Calculated properties

## HfSb₂ (P4/nmm)
DFT-PBEsol results
unit-cell volume: 141.1 Å³
number of atoms in the cell: 6
volume per atom: 23.52 Å³